Simulation summary

With r2SCAN, we obtain for KAuF4 (potassium tetrafluoroaurate) (I4/mcm) a unit-cell volume (Z = 4) of 408.7 Å³ and a volume per atom of 17.03 Å³.
With vdW-DF-cx, we obtain for NiB (Cmcm) a conventional cell volume (Z = 4) of 63.90 Å³ and a volume per atom of 7.988 Å³.
Calculations on La2NiGa2 (Cmcm) with r2SCAN yield a unit cell volume (Z = 4) of 466.0 Å³.
With r²SCAN+rVV10, we obtain for Ca3Y4Se8 (C2/m) a unit-cell volume of 774.6 Å³, a number of atoms in the cell of 30 and a volume per atom of 25.82 Å³.
With WC, we obtain for PdAuSn4 (P4/mmm) a cell volume V (Z = 1) of 141.7 Å³ and a volume per atom of 23.61 Å³.
Calculations on In3PbBi (P21/m) with r2SCAN yield a cell volume V of 296.0 Å³, a number of formula units Z of 2 and a volume per atom of 29.60 Å³.
With PET-OMAD-S (machine-learned potential), we obtain for Pt5InP (P4/mmm) a volume of the conventional unit cell (7 atoms) of 108.6 Å³ and a volume per atom of 15.51 Å³.
With EAM (force field), we obtain for Au3Cu2 (P-3m1) a volume of the unit cell of 79.71 Å³ and a number of formula units Z of 1.
With r2SCAN, we obtain for Zn4Se3S (P-43m) a unit cell volume (8 atoms) of 175.1 Å³ and a volume per atom of 21.89 Å³.
Calculations on YPd3Zn2 (P6/mmm) with r2SCAN yield a volume of the conventional unit cell of 103.6 Å³ and a number of formula units Z of 1.
With PBEsol, we obtain for MnCo5P (P4/mmm) a unit cell volume (7 atoms) of 73.56 Å³ and a volume per atom of 10.51 Å³.
With r2SCAN, we obtain for BaCo2GeAs (I4mm) a unit cell volume (Z = 2) of 199.3 Å³ and a volume per atom of 19.93 Å³.
Calculations on orthorhombic CuGeO3 (Pmma) with HSE06 yield a cell volume V of 131.6 Å³ and a number of formula units Z of 2.
Calculations on HfPtPdAg (I-4m2) with r2SCAN yield a unit cell volume of 132.0 Å³, a number of formula units Z of 2 and a volume per atom of 16.50 Å³.
Calculations on PdGe (palladium monogermanide) (P213) with r2SCAN yield a cell volume of 125.7 Å³ and a number of formula units Z of 4.
With PBEsol, we obtain for YBi2 (Cmce) a volume of the conventional unit cell (Z = 8) of 712.5 Å³.
Calculations on Sn3Ge3N8 (R-3m) with SevenNet-0 (machine-learned potential) yield a unit-cell volume (hexagonal axes) of 502.8 Å³ and a number of formula units Z of 3.
Calculations on CdTa2O6 (cadmium metatantalate) (Imm2) with MACE-MPA-0 (machine-learned potential) yield a volume of the unit cell of 238.9 Å³, a number of formula units Z of 2 and a volume per atom of 13.27 Å³.
With r²SCAN+rVV10, we obtain for CaAl2Te4 (I-4) a unit-cell volume (Z = 2) of 464.1 Å³ and a volume per atom of 33.15 Å³.
Calculations on Ga2AlAs3 (R3) with PBE+D3(BJ) yield a cell volume V (hexagonal axes) of 837.2 Å³, a number of formula units Z of 6 and a volume per atom of 23.25 Å³.
Calculations on RbK3ZnP2 (R3m) with PBEsol yield a volume of the unit cell (hexagonal axes, 21 atoms) of 721.5 Å³ and a volume per atom of 34.36 Å³.
Calculations on AlSiCN (P3m1) with LDA yield a unit-cell volume (4 atoms) of 40.79 Å³.
Calculations on BaMgSbH (P4/nmm) with WC yield a conventional cell volume (8 atoms) of 195.9 Å³.
With r²SCAN+rVV10, we obtain for KInSnS4 (P21/m) a unit cell volume (14 atoms) of 368.6 Å³.